Simulation summary

Formula & Symmetry & Theory & Result \\
\hline
Y2Cu4Pb5 & I4/mmm & DFT-PBEsol & unit cell volume 484.1 Å³; number of formula units Z 2 \\
KCeAuS3 & Cmcm & r²SCAN+rVV10 & unit cell volume 588.7 Å³; number of formula units Z 4 \\
CsHgBr3 & P6_3/mmc & DFT-r2SCAN & unit cell volume 360.6 Å³; number of atoms in the cell 10 \\
Pd2Se2IBr3 & Pm & rev-vdW-DF2 & unit cell volume 208.4 Å³; number of formula units Z 1 \\